Computed values

According to r²SCAN and HSE06, Ca11Mn2N10 (Cm) (remark: signs depend on the cell's orientation) has a piezoelectric coefficient e11 of 0.63 C m⁻², a piezoelectric coefficient e12 of 0.63 C m⁻², a piezoelectric coefficient e13 of 0.08 C m⁻², a piezoelectric coefficient e15 of 0.17 C m⁻², a piezoelectric coefficient e24 of 1.09 C m⁻² and a piezoelectric coefficient e26 of 1.01 C m⁻².

At the DFT (r2SCAN) level, triclinic La4Zr3O12 (P1) (remark: signs depend on the cell's orientation) shows a piezoelectric coefficient e21 of -0.08 C m⁻², a piezoelectric coefficient e22 of 1.75 C m⁻², a piezoelectric coefficient e23 of 1.16 C m⁻², a piezoelectric coefficient e24 of -0.74 C m⁻², a piezoelectric coefficient e25 of -0.22 C m⁻² and a piezoelectric coefficient e26 of -0.17 C m⁻².

According to DFT (r2SCAN), triclinic SrAlSi5O2N7 (P1) (remark: signs depend on the cell's orientation) has a piezoelectric coefficient e31 of -0.47 C m⁻², a piezoelectric coefficient e32 of 0.58 C m⁻², a piezoelectric coefficient e33 of -0.04 C m⁻², a piezoelectric coefficient e34 of 0.81 C m⁻², a piezoelectric coefficient e35 of 0.41 C m⁻² and a piezoelectric coefficient e36 of -0.07 C m⁻².

According to DFT (r2SCAN), half-Heusler YNiBi (F-43m) (remark: signs depend on the cell's orientation) has a piezoelectric coefficient e14 of 0.23 C m⁻².

According to DFT (r2SCAN), orthorhombic ordered Sr2.5Ca0.5AlO4F (Fmm2) (remark: signs depend on the cell's orientation) has a piezoelectric coefficient e15 of -0.10 C m⁻², a piezoelectric coefficient e24 of -0.20 C m⁻², a piezoelectric coefficient e31 of -0.03 C m⁻², a piezoelectric coefficient e32 of -0.25 C m⁻² and a piezoelectric coefficient e33 of 0.34 C m⁻².